1. tetragonal Ca<sub>3</sub>Hf<sub>2</sub>S<sub>7</sub> (space group I4/mmm, No. 139): SCAN+rVV10 electron effective mass m* 0.27 m_e
2. Li5PuSe4 (space group Immm): r2SCAN electron effective mass m* 8.20 m_e
3. monoclinic KFeVS<sub>3</sub> (space group P2<sub>1</sub>/m, No. 11): r2SCAN electron effective mass m* 5.30 m_e
4. hexagonal WMo<sub>2</sub>Se<sub>6</sub> (space group P-6m2, No. 187): r2SCAN electron effective mass m* 0.57 m_e
5. SrTa2Nb2O11 (space group Cm): PBEsol electron effective mass m* 1.06 m_e
6. MnCaCs2Cl6 (space group Fm-3m, cubic): r²SCAN+U+rVV10 electron effective mass m* 4.10 m_e
7. monoclinic Sc<sub>3</sub>InGa<sub>2</sub>Al<sub>4</sub>As<sub>10</sub> (space group C2, No. 5): PBEsol electron effective mass m* 0.31 m_e
8. rhombohedral Cu<sub>3</sub>TaTe<sub>3</sub>Se (space group R3m, No. 160): r²SCAN+rVV10 electron effective mass m* 1.00 m_e
9. monoclinic AgIrS<sub>2</sub> (space group P2<sub>1</sub>/m, No. 11): r2SCAN electron effective mass m* 0.35 m_e
10. orthorhombic YAgSnS<sub>3</sub> (space group Pnma, No. 62): r2SCAN electron effective mass m* 1.20 m_e
11. orthorhombic MgHgZnTe<sub>3</sub> (space group Imm2, No. 44), +3.6% shear strain between [010] and [001]: PBEsol electron effective mass m* 0.07 m_e
12. tetragonal LaGdCu<sub>2</sub>O<sub>2</sub>Se<sub>2</sub> (space group P4mm, No. 99): r2SCAN electron effective mass m* 0.37 m_e
13. CaCoSnO4 (space group Imma): r²SCAN+U electron effective mass m* 0.40 m_e
14. triclinic Bi<sub>2</sub>MnFeO<sub>6</sub> (space group P1, No. 1): r²SCAN+U electron effective mass m* 2.60 m_e
15. RbNaZnO2 (space group I4mm): r2SCAN electron effective mass m* 0.55 m_e
16. Cs4K2SbAs (space group P-6m2): r²SCAN+rVV10 electron effective mass m* 0.22 m_e